Simulation summary

Within LAK, Ti4C (Pm-3m) is found to have a conventional cell volume (Z = 1) of 77.66 Å³. K2SbNbO6 (Pmm2, No. 25) was studied in PET-OMat-S (machine-learned potential), where its volume of the conventional unit cell (10 atoms) equals 132.7 Å³. Within vdW-DF-cx, SnPbS2 (Pmc2_1, No. 26) is found to have a volume of the unit cell of 196.5 Å³, a number of atoms in the cell of 8 and a volume per atom of 24.56 Å³. Within DFT (PBEsol), Ni2LaCaSi4 (Amm2, No. 38) is found to have a unit-cell volume (Z = 2) of 271.8 Å³. Within DFT (PBEsol), bismuth oxytelluride (Bi2O2Te) (I4/mmm, No. 139) is found to have a unit cell volume of 198.9 Å³ and a number of formula units Z of 2. MnCrTe2I (Pnma) was studied in r2SCAN+rVV10, where its conventional cell volume equals 560.4 Å³ and its number of atoms in the cell equals 20. GaAgSSe (P-6m2, No. 187) was studied in PBE+D3(BJ), where its unit cell volume (8 atoms) equals 187.0 Å³. MgSn8 (I4/mmm) was studied in HSE12s, where its unit cell volume equals 474.2 Å³, its number of atoms in the cell equals 18 and its volume per atom equals 26.35 Å³.